First-principles data

At the r2SCAN level, Sr12Zn6Al in Im-3 shows an electron population outside the atomic regions per formula unit of 1.03.
At the r2SCAN level, Au₃Ba₅ in I4/mcm, #140 shows an electron population outside the atomic regions per formula unit of 0.06.
At the r2SCAN level, La10Ga3As3 in P-62m shows an electron population outside the atomic regions per formula unit of 0.31.
According to r2SCAN, AlAu₂Zr₃ in Fd3̄m, #227 has an electron population outside the atomic regions per formula unit of 0.05.
At the r2SCAN level, Al₃RhY₁₀ in P6₃/mmc, #194 shows an electron population outside the atomic regions per formula unit of 0.86.
According to r2SCAN, Ba6Co2ON6 in R-3 has an electron population outside the atomic regions per formula unit of 0.16.
According to r²SCAN+rVV10, Ba4SbP in C2/c has an electron population outside the atomic regions per formula unit of 0.03.
At the r2SCAN level, Ag₃Y₄ in I4/mmm, #139 shows an electron population outside the atomic regions per formula unit of 0.39.
According to r2SCAN, Pt₄La₃Ca₃ in Amm2, #38 has an electron population outside the atomic regions per formula unit of 0.23.
According to r2SCAN, CuZr₈ in I4/mmm, #139 has an electron population outside the atomic regions per formula unit of 0.06.
According to r2SCAN, Ba3InSi in C2/m has an electron population outside the atomic regions per formula unit of 0.12.
According to r2SCAN, MgSc₃O in Cm, #8 has an electron population outside the atomic regions per formula unit of 0.08.